First-principles data

Crystal  Symmetry  Functional  Remark  Electron effective mass [m_e]
ordered Ca<sub>2</sub>SiSe<sub>0.5</sub>S<sub>3.5</sub>  No. 6  r2SCAN+D3(BJ)  doubtful  1.02
Sr2NiHfS5  Cmc21  r²SCAN  -  1.80
InI (indium(I) iodide)  No. 63  r2SCAN+rVV10  -  0.25
KLu(SO<sub>4</sub>)<sub>2</sub>  No. 148  r²SCAN  -  0.51